DFT results

Q: What does r²SCAN give for Ba$_4$Ga$_2$Zn$_3$ (#12)?
A: The electrons per atom (filled shells, Ba 5p) is 6.0, the band centre from the Fermi level (filled shells, Ba 5p) is -14.28 eV, the electrons per atom (filled shells, Zn 3d) is 10, the band centre from the Fermi level (filled shells, Zn 3d) is -7.20 eV, the electrons per atom (filled shells, Ga 4s) is 1.6 and the band centre from the Fermi level (filled shells, Ga 4s) is -5.87 eV.

Q: What does r2SCAN with spin–orbit coupling give for holes in CdCu$_2$GeS$_2$Se$_2$ (#42) (remark: The undoped crystal's own electrons and holes change the coefficient by 10 μV/K or more up to 10¹⁸ per cm³ at 600 K and up to 10¹⁹ at 900 K, and the second set's often at heavier doping and lower temperature too. Those values, of which some even have their sign reversed, hang on the gap, and on giving electrons and holes the same relaxation time. r2SCAN usually makes a gap too narrow. HSE06 gives these bands a gap of 1.19 eV)?
A: The Seebeck coefficient at 900 K (doping 1e+18 per cm³) is -138 μV/K, the Seebeck coefficient at 900 K (doping 1e+19 per cm³) is 296 μV/K, the Seebeck coefficient at 900 K (doping 1e+20 per cm³) is 361 μV/K and the Seebeck coefficient at 900 K (doping 1e+21 per cm³) is 183 μV/K.

Task: estimate the r²SCAN result for AlPt$_2$Sr$_2$Zn (#72).
Answer: interband ε2 (0.5 eV) 47, interband ε2 (0.75 eV) 30, interband ε2 (1 eV) 18, interband ε2 (1.25 eV) 18, interband ε2 (1.5 eV) 19 and interband ε2 (2 eV) 17

Task: estimate the r²SCAN result for HfZr2C3 (P-3m1).
Answer: unscreened plasma energy of free electrons 3.39 eV, lowest plasmon 16.25 eV, sunlight absorbed by an opaque piece 52 %, daylight through a 10 nm film 32 %, width of hyperbolic range 0.00 eV and mean interband ε2 from 800 to 2500 nm 25

Task: estimate the SevenNet-0 (machine-learned potential) result for Hf2PbN (P63/mmc).
Answer: energy of formation -1.00 eV/atom

Q: What does r²SCAN give for CaFe$_2$NP (#63)?
A: The nearest neighbours (Fe–N) is 1.83 Å, the nearest neighbours (Fe–P) is 2.35 Å and the nearest neighbours (Ca–N) is 2.51 Å.

Q: What does HSE give for BiCoO$_8$P$_2$ (#164)?
A: The computed least direct gap is 2.33 eV and the computed band gap with spin-orbit coupling is 2.21 eV.

Q: What does r2SCAN with spin–orbit coupling give for holes in Cu$_2$GeSe$_4$Sr (#40) (remark: The undoped crystal's own electrons and holes change the coefficient by 10 μV/K or more up to 10¹⁹ per cm³ at 900 K, and the second set's often at heavier doping and lower temperature too. Those values hang on the gap, and on giving electrons and holes the same relaxation time. r2SCAN usually makes a gap too narrow. HSE06 gives these bands a gap of 1.70 eV)?
A: The Seebeck coefficient at 300 K (doping 1e+18 per cm³) is 561 μV/K, the Seebeck coefficient at 300 K (doping 1e+19 per cm³) is 364 μV/K, the Seebeck coefficient at 300 K (doping 1e+20 per cm³) is 176 μV/K and the Seebeck coefficient at 300 K (doping 1e+21 per cm³) is 57 μV/K.

Q: What does r²SCAN give for B1 scandium monoselenide?
A: The energy of formation is -1.80 eV/atom.

Q: What does r2SCAN+rVV10 give for Cl$_6$LiTlZr (#163)?
A: The nearest neighbours (Zr–Cl) is 2.48 Å, the nearest neighbours (Li–Cl) is 2.54 Å and the nearest neighbours (Tl–Cl) is 3.14 Å.

Task: estimate the r²SCAN result for SrIn2O4 (Fd-3m) (at 600 K).
Answer: median free path (heat carriers) 37 nm, median speed (heat carriers) 2.8 km/s and median lifetime (heat carriers) 9.8 ps

Q: What does r²SCAN give for AgAuCaSi$_2$ (#119)?
A: The permittivity at 633 nm (ε1) is -0.25 and the permittivity at 633 nm (ε2) is 7.4.

Q: What does r²SCAN give for Ca2Ir3PdGa4 (P-4m2)?
A: The mean Bader charge (Ca) is 1.46 e, the mean Bader charge (Ir) is -1.37 e, the mean Bader charge (Pd) is -0.60 e and the mean Bader charge (Ga) is 0.45 e.

Q: What does r²SCAN give for InPt$_2$Sc$_6$ (#71)?
A: The states at the Fermi level is 0.81 per eV per atom.

Q: What does r2SCAN with spin–orbit coupling give for BiSbTe3 (P21/m) (remark: The undoped crystal's own electrons and holes change the coefficient by 10 μV/K or more up to 10¹⁸ per cm³ at 300 K, up to 10²⁰ at 600 K and up to 10²⁰ at 900 K, and the second set's often at heavier doping and lower temperature too. Those values, of which some even have their sign reversed, hang on the gap, and on giving electrons and holes the same relaxation time. r2SCAN usually makes a gap too narrow. HSE06 gives these bands a gap of 0.33 eV)?
A: The undoped Seebeck coefficient (best conducting, 300 K) is -107 μV/K, the undoped Seebeck coefficient (best conducting, 600 K) is -46 μV/K, the undoped Seebeck coefficient (best conducting, 900 K) is -33 μV/K, the undoped Seebeck coefficient (second, 300 K) is -22 μV/K, the undoped Seebeck coefficient (second, 600 K) is -73 μV/K and the undoped Seebeck coefficient (second, 900 K) is -74 μV/K.

Task: estimate the r²SCAN result for AgAu$_2$Pd$_4$ (#1).
Answer: lattice constant a 4.896 Å, lattice constant b 6.320 Å and lattice constant c 7.465 Å